Calculated properties

r²SCAN gives Mo1 Si1 (Cmcm, #63) a unit cell volume (Z = 4) of 112.3 Å³ and a volume per atom of 14.03 Å³.